First-principles data

Within HSE06, positive charge carriers (holes) in trigonal praseodymium oxysulfide (Pr2O2S) (P-3m1) is found to have a (PF/τ)_max (300 K) of 14 ×10¹⁰ W/(m K² s), a (PF/τ)_max (600 K) of 30 ×10¹⁰ W/(m K² s) and a (PF/τ)_max (900 K) of 44 ×10¹⁰ W/(m K² s).

orthorhombic Al3Ni5 (Cmmm) was studied in r²SCAN, where its DOS near EF (about ±0.2 eV) equals 0.394 states/eV per atom.

Within r²SCAN, hexagonal FeGe2Hf6 (P-62m) is found to have an average Bader charge of Hf of 1.01 e, an average Bader charge of Fe of -2.17 e and an average Bader charge of Ge of -1.94 e.

Within r2SCAN+rVV10, tetragonal Br2Cs2F4Se (I4/mmm) is found to have a Cs 5p PDOS per atom integrated over occupied states of 6.0, an occupied Cs 5p band centre relative to the VBM of -7.05 eV, a Se 4p PDOS per atom integrated over occupied states of 2.0, an occupied Se 4p band centre relative to the VBM of -6.33 eV, a Br 4p PDOS per atom integrated over occupied states of 5.4 and an occupied Br 4p band centre relative to the VBM of -1.71 eV.

Be2PN3 (Cmc21) (+0.75% uniaxial strain along [001]) was studied in r²SCAN, where its average volume per atom equals 7.9 Å^3/atom.

Within PBEsol, cubic AlNbO6Pb2 (Fm-3m) (on the lattice of Ba2AlNbO6) is found to have a hole effective mass (harmonic mean over directions) of 0.443 m_0, a G_VRH of 81.69 GPa, a VRH-averaged elastic modulus E of 207.9 GPa, an elastic stiffness c11 of 232.5 GPa and an elastic stiffness c12 of 112.2 GPa.

Within r2SCAN+rVV10, non-crystalline Ta0.69Al0.26Ga0.05O2.19 (remark: a learned potential made the glass; this method failed its lab check; its conductivities tend to be low) is found to have an Allen–Feldman thermal conductivity κAF at T = 100 K of 0.349 W/(m·K), an Allen–Feldman thermal conductivity κAF at T = 150 K of 0.473 W/(m·K), an Allen–Feldman thermal conductivity κAF at T = 200 K of 0.564 W/(m·K), an Allen–Feldman thermal conductivity κAF at T = 250 K of 0.632 W/(m·K), an Allen–Feldman thermal conductivity κAF at T = 400 K of 0.751 W/(m·K) and an Allen–Feldman thermal conductivity κAF at T = 500 K of 0.793 W/(m·K).

Within LDA (VWN), tetragonal CGa2Ti6 (P4/mmm) (-1% uniaxial strain along [001]) is found to have a DOS near EF (about ±0.2 eV) of 1.067 states/eV per atom.

Within r²SCAN, tetragonal AuIrMg2 (I4/mmm) is found to have an Ir 5d PDOS per atom integrated over occupied states of 8.7, an occupied Ir 5d band centre relative to EF of -2.03 eV, an Au 5d PDOS per atom integrated over occupied states of 9.8 and an occupied Au 5d band centre relative to EF of -5.29 eV.

rhombohedral FKO6Te3 (R-3) (at 300 K) was studied in r²SCAN, where its lattice thermal conductivity equals 1.1 W/(m·K), its lattice thermal conductivity without isotope scattering equals 1.1 W/(m·K), its phonon thermal conductivity κph in grains of size 100 nm equals 1.0 W/(m·K), its phononic thermal diffusivity equals 0.53 mm²/s, its volumetric specific heat at constant volume equals 2.04 MJ/(m³ K) and its heat-capacity-weighted phonon–phonon linewidth in per cent of frequency equals 5.5.

monoclinic AlLaSe3 (C2/m) was studied in r2SCAN+rVV10, where its B/G equals 2.12, its longitudinal wave velocity equals 4.24 km s⁻¹, its shear wave velocity equals 2.28 km s⁻¹, its mean acoustic wave velocity equals 2.55 km s⁻¹, its characteristic Debye temperature Θ equals 255 K and its amorphous limit of the lattice thermal conductivity equals 0.56 W/(m·K).

orthorhombic Ba2Bi2Sn (Immm) was studied in PBEsol, where its calculated band gap equals 0.00 eV.

RbAgCeBr6 (P-31c) was studied in r2SCAN+rVV10 shifted to the HSE06 gap, where its n(0) equals 1.93, its ε_inf equals 3.74, its index of refraction at 589 nm equals 2.27, its Δn (long-wavelength limit) equals 0.116, its Δn(589 nm) equals 0.434 and its photon energy at which the direct absorption coefficient reaches 1 μm⁻¹ equals 1.95 eV.

Within r²SCAN, tetragonal CuMoPt6 (P4/mmm) is found to have a modulus of rigidity of 98.1 GPa, an elastic modulus of 262 GPa, a Poisson's ratio σ of 0.33, a theoretical density of 18.7 g/cm³, a bulk modulus under hydrostatic loading of 264 GPa and a universal anisotropy factor AU of 0.27.

Within r²SCAN, a C-on-Si substitution complexed with a C-on-N substitution in β-silicon nitride (P6_3/m) is found to have an association energy (energy released on pairing) for C_N^{+1} + C_Si^{+1} -> (C_N-C_Si)^{+2} of 0.66 eV, an association energy (energy released on pairing) for C_N^{+1} + C_Si^{0} -> (C_N-C_Si)^{+1} of 0.95 eV, an association energy (energy released on pairing) for C_N^{0} + C_Si^{0} -> (C_N-C_Si)^{0} of 1.14 eV, an association energy (energy released on pairing) for C_N^{-1} + C_Si^{0} -> (C_N-C_Si)^{-1} of 1.06 eV and an association energy (energy released on pairing) for C_N^{-1} + C_Si^{-2} -> (C_N-C_Si)^{-3} of 0.12 eV.

BaCr2S3 (Cmcm) was studied in r²SCAN, where its B/G equals 2.16, its longitudinal wave velocity equals 3.81 km s⁻¹, its shear wave velocity equals 2.04 km s⁻¹, its mean acoustic wave velocity equals 2.28 km s⁻¹, its characteristic Debye temperature Θ equals 240 K and its amorphous limit of the lattice thermal conductivity equals 0.55 W/(m·K).